Crystal	Symmetry	Functional	Remark	Result
Dy$_{4}$SnSiS$_{2}$	I-4m2	HSE06 hybrid DFT	doubtful: the cell may not be fully relaxed	unit-cell volume 394.2 Å³; number of formula units Z 2
YZnSi	P-62m	PET-OMat-S (machine-learned potential)	-	cell volume V (Z = 3) 173.6 Å³
Ba$_{3}$Fe$_{2}$TeO$_{9}$	P-3m1	r2SCAN+U	-	unit-cell volume (15 atoms) 199.9 Å³
TaNbW$_{2}$C$_{3}$	R3m	HSE06 hybrid DFT	-	volume of the conventional unit cell (hexagonal axes) 244.7 Å³; number of formula units Z 3; volume per atom 11.65 Å³
Cd$_{3}$ZnSe$_{4}$	C2/m	PET-OMAD-S (machine-learned potential)	-	conventional cell volume 341.0 Å³; number of atoms in the cell 16
WRh$_{5}$Pt$_{2}$	I4/mmm	r2SCAN meta-GGA	-	conventional cell volume 229.0 Å³; number of atoms in the cell 16; volume per atom 14.31 Å³
Pd$_{7}$Al	I4/mmm	GGA-PBEsol	-	volume of the conventional unit cell (16 atoms) 229.8 Å³
SbO	Pm-3m	r2SCAN+rVV10	-	unit cell volume 98.46 Å³; number of atoms in the cell 6
NiPd$_{2}$Sn$_{4}$	P1	r2SCAN meta-GGA	-	unit-cell volume (7 atoms) 137.9 Å³
ThAg$_{2}$	P6/mmm	r2SCAN meta-GGA	-	cell volume V 68.63 Å³; number of formula units Z 1
NaCl-type gallium monotelluride	-	DFT-LDA	-	unit cell volume 190.6 Å³; number of atoms in the cell 8; volume per atom 23.83 Å³
Rb$_{2}$NpBr$_{4}$F$_{2}$	C2/m	r2SCAN+U	-	cell volume 559.3 Å³; number of formula units Z 2
Pd$_{2}$NiPtGe$_{4}$	Pm	DFT-LDA	-	conventional cell volume 120.4 Å³; number of atoms in the cell 8
TiAgZn$_{2}$	Fm-3m	HSE06 hybrid DFT	-	unit-cell volume (Z = 4) 247.4 Å³; volume per atom 15.46 Å³
LaHfIr	P4/nmm	GGA-PBE	-	volume of the unit cell 148.8 Å³; number of atoms in the cell 6; volume per atom 24.80 Å³
HfCoNiSi$_{2}$	P4/nmm	PET-OMat-S (machine-learned potential)	-	volume of the unit cell (10 atoms) 134.5 Å³; volume per atom 13.45 Å³